Computed values

CsAgSe (P4/nmm, #129), (001) surface by r2SCAN+rVV10 -> surface energy 0.19 J/m^2